Computed values

Task: estimate the r²SCAN result for Cd₆SSe₃Te₂ in C2/m.
Answer: unit-cell volume (Z = 2) 588.1 Å³ and volume per atom 24.51 Å³

Q: What does HSE give for HgRb₄P₂ in R3̄m?
A: The volume of the unit cell (hexagonal axes, 21 atoms) is 853.0 Å³.

Q: What does r²SCAN give for HgAg₂SiS₄ in Pmn2₁?
A: The unit cell volume is 357.9 Å³ and the number of atoms in the cell is 16.

Task: estimate the r²SCAN result for In₂Co in Fddd.
Answer: cell volume 865.5 Å³ and number of atoms in the cell 48

Task: estimate the RPBE result for Bi₂Mg₂Ca in P3̄m1.
Answer: cell volume V (Z = 1) 160.4 Å³

Q: What does PET-OMat-S (machine-learned potential) give for In₆As₂SbP₃ in Cm?
A: The conventional cell volume is 590.3 Å³ and the number of atoms in the cell is 24.

Q: What does sX-LDA give for SnHgS in Pmn2₁?
A: The cell volume V (6 atoms) is 164.2 Å³.

Q: What does WC give for normal spinel Mg2SnO4 in Fd-3m?
A: The volume of the conventional unit cell is 646.6 Å³ and the number of formula units Z is 8.

Q: What does HISS give for CdCu₂SiSeSTe₂ in P1?
A: The conventional cell volume (Z = 1) is 193.5 Å³.

Q: What does r²SCAN give for KBaPt2P2 in P-3m1?
A: The unit cell volume (6 atoms) is 144.5 Å³.

Task: estimate the r²SCAN result for PtCo₂Fe₅ in R3m.
Answer: unit cell volume (hexagonal axes) 292.3 Å³, number of formula units Z 3 and volume per atom 12.18 Å³

Q: What does DFT-LDA give for Bi₂I₄O₁₃ in P2₁2₁2₁?
A: The volume of the conventional unit cell (76 atoms) is 1105 Å³ and the volume per atom is 14.54 Å³.

Q: What does r²SCAN give for NbTiC₂ in P4/mmm?
A: The conventional cell volume is 42.93 Å³ and the number of atoms in the cell is 4.

Q: What does r²SCAN give for Sr5Cr5O14 in R-3m?
A: The cell volume V (hexagonal axes, 72 atoms) is 901.4 Å³ and the volume per atom is 12.52 Å³.

Q: What does EAM (force field) give for Pd5Ag4 in I4/mmm?
A: The cell volume V (18 atoms) is 281.1 Å³.

Q: What does r²SCAN+D3(BJ)-ATM give for ScSbTi₄O₁₁ in Cm?
A: The unit-cell volume (Z = 2) is 404.5 Å³.

Task: estimate the GGA-PBEsol result for ordered ZrSi₀.₅Ge₀.₅O₄ in I4̄m2.
Answer: cell volume V 272.2 Å³ and number of atoms in the cell 24

Task: estimate the r²SCAN result for Hf₂WTaC₄ in C2/m.
Answer: cell volume V (Z = 2) 183.7 Å³

Q: What does PET-OMAD-S (machine-learned potential) give for Al₂Ga₂N₃As in Cmm2?
A: The cell volume V (16 atoms) is 215.0 Å³.

Task: estimate the GFN1-xTB (tight binding) result for Ti₃HfS₈ in C2/m.
Answer: volume of the conventional unit cell 443.5 Å³ and number of formula units Z 2

Task: estimate the r²SCAN result for Fe₆MgCaO₁₀ in Amm2.
Answer: unit-cell volume 368.2 Å³ and number of atoms in the cell 36

Task: estimate the r²SCAN result for K2PdAs2 in Cmcm.
Answer: conventional cell volume (Z = 4) 565.5 Å³ and volume per atom 28.28 Å³

Task: estimate the DFT-LDA result for ordered Sr₀.₅Ca₁.₅Pb₃Ga in R3m.
Answer: unit-cell volume (hexagonal axes) 1013 Å³, number of atoms in the cell 36 and volume per atom 28.14 Å³

Q: What does r²SCAN give for Bi₂Sn₂Se₅ in Cm?
A: The unit cell volume is 540.8 Å³ and the number of atoms in the cell is 18.